DFT results

| formula | symmetry | functional | result |
|---|---|---|---|
| CsRbInBiI6 | No. 216 | PET-OMat-S (machine-learned potential) | unit cell volume (Z = 4) 2076 Å³ |
| Y3Pt5Se | No. 59 | DFT-r2SCAN | conventional cell volume (18 atoms) 354.2 Å³ |
| PdIn2Se4 | No. 14 | r2SCAN+rVV10 | unit cell volume (14 atoms) 346.6 Å³ |
| PbHg3ZnS5 | R3m | DFT-HSE06 | unit cell volume (hexagonal axes, Z = 3) 789.5 Å³ |
| Ga2Al | No. 123 | AM05 | unit cell volume 52.77 Å³; number of formula units Z 1 |
| CaOs2 | No. 194 | DFT-r2SCAN | cell volume (12 atoms) 211.8 Å³; volume per atom 17.65 Å³ |
| Al2TeS2 | No. 109 | r2SCAN+rVV10 | cell volume 503.2 Å³; number of atoms in the cell 20 |
| BaAl2TiO6 | No. 123 | DFT-PBEsol | conventional cell volume 102.8 Å³; number of formula units Z 1; volume per atom 10.28 Å³ |
| KAuS | No. 63 | vdW-DF3-opt2 | cell volume V (12 atoms) 317.6 Å³; volume per atom 26.47 Å³ |
| rhombohedral gallium fluoride | - | r2SCAN+U | cell volume V (hexagonal axes) 276.5 Å³; number of atoms in the cell 24 |
| cubic titanium disulfide | - | PET-MAD-S 1.6 (machine-learned potential) | conventional cell volume (Z = 16) 940.8 Å³ |
| Zn2GeGa5 | No. 156 | DFT-PBEsol | unit-cell volume 158.9 Å³; number of formula units Z 1 |
| TiRuRhTl | No. 216 | DFT-r2SCAN | cell volume 254.1 Å³; number of atoms in the cell 16; volume per atom 15.88 Å³ |
| HfPN3 | No. 38 | vdW-DF-cx | unit cell volume (Z = 2) 144.2 Å³ |
| HfZrPtTe6 | Cm | r2SCAN+rVV10 | cell volume V 533.9 Å³; number of formula units Z 2; volume per atom 29.66 Å³ |
| HfSH2 | No. 160 | DFT-r2SCAN | volume of the unit cell (hexagonal axes, 12 atoms) 130.5 Å³ |